Formula & Space group & Theory & Remark & Result \\
\hline
BaZrSe3 & Pm-3m & r²SCAN+rVV10 & - & volume of the unit cell 143.7 Å³; number of atoms in the cell 5 \\
La4RuCu2Au & Pmm2 & HSE06 & - & unit cell volume (8 atoms) 207.4 Å³; volume per atom 25.93 Å³ \\
PtPdGeSi & Pmn2_1 & PBEsol & - & conventional cell volume (8 atoms) 123.1 Å³ \\
Cs4Pm3TmS8 & R-3m & r²SCAN+rVV10 & - & unit cell volume (hexagonal axes) 1426 Å³; number of formula units Z 3; volume per atom 29.70 Å³ \\
HT-clinoenstatite MgSiO3 & - & PBE & - & cell volume 445.4 Å³; number of formula units Z 8; volume per atom 11.14 Å³ \\
half-Heusler LiZnP & - & PET-OMat-S (machine-learned potential) & - & cell volume V 190.1 Å³; number of atoms in the cell 12 \\
Na2PaBr6 & P-31c & r²SCAN+rVV10 & - & unit cell volume (18 atoms) 578.0 Å³ \\
SiSSe & Pmm2 & rev-vdW-DF2 & doubtful: it relaxed to a cell whose proportions differ from the given one's by over 8% & cell volume (3 atoms) 68.65 Å³ \\
SnAgSb & P4/nmm & PBEsol & - & cell volume (6 atoms) 146.8 Å³; volume per atom 24.47 Å³ \\
MgZnGa & Pnma & r²SCAN & - & cell volume V 209.3 Å³; number of formula units Z 4 \\
Mg3Ca & Pm-3m & HSE06 & - & unit-cell volume (4 atoms) 109.9 Å³ \\
WSTe & R3m & PBE+D3(BJ) & - & conventional cell volume (hexagonal axes, 9 atoms) 185.1 Å³ \\
RbLiS & P4/nmm & r²SCAN & - & unit cell volume 140.9 Å³; number of atoms in the cell 6; volume per atom 23.48 Å³ \\
MnScO3 & R3m & r²SCAN & - & unit cell volume (hexagonal axes) 165.4 Å³; number of atoms in the cell 15 \\
MoOs2Al & Fm-3m & MACE-MPA-0 (machine-learned potential) & - & unit cell volume 227.4 Å³; number of formula units Z 4; volume per atom 14.21 Å³ \\
Sc2Ga3AlN6 & C2/m & PBEsol & - & unit-cell volume (Z = 2) 236.0 Å³ \\
CaHCl3 & P2_1/c & r²SCAN+rVV10 & - & cell volume V (Z = 4) 421.0 Å³; volume per atom 21.05 Å³ \\
PdNiCu2Sn4 & P-3m1 & vdW-DF-C09 & - & unit cell volume 149.0 Å³; number of formula units Z 1; volume per atom 18.62 Å³ \\
wurtzite SiGe & P6_3mc & GFN1-xTB (tight binding) & - & cell volume 92.63 Å³; number of formula units Z 2 \\
CuAuIn & Imma & PBEsol & - & volume of the unit cell 223.3 Å³; number of atoms in the cell 12 \\
Hf2MoGe2 & P4/mbm & PET-OMat-S (machine-learned potential) & - & unit cell volume (10 atoms) 175.7 Å³; volume per atom 17.57 Å³ \\
B2 LuIr & Pm-3m & LAK & - & cell volume V (Z = 1) 38.80 Å³ \\
Au2CuClBr2 & P3m1 & LDA & - & unit cell volume (Z = 1) 115.9 Å³ \\
LiSc2Pt & Fm-3m & PBEsol & - & unit cell volume 279.1 Å³; number of atoms in the cell 16 \\